r²SCAN+rVV10 shifted to the HSE06 gap predicts that ThNI in P4/nmm has a real part of the refractive index at 589 nm with the electric field perpendicular to c of 2.51 and a refractive index at 589 nm for light polarized along c of 2.39.

r²SCAN+rVV10 shifted to the HSE06 gap predicts that C26H32N2 in P-1 has a principal refractive index at 589 nm (46° from a) of 1.61, a n(589 nm) at 49° from the b axis of 1.99 and a n at 589 nm along the indicatrix axis 33° from the crystallographic c axis of 2.12.

r²SCAN+rVV10 shifted to the HSE06 gap predicts that Rb3Tl3MgBr8 in R-3m has a real part of the refractive index at 589 nm with the electric field perpendicular to c of 1.84 and a refractive index at 589 nm for light polarized along c of 1.88.

r²SCAN+rVV10 shifted to the HSE06 gap predicts that Cs2EuH4 in I4/mmm has a real part of the refractive index at 589 nm with the electric field perpendicular to c of 2.29 and a refractive index at 589 nm for light polarized along c of 2.05.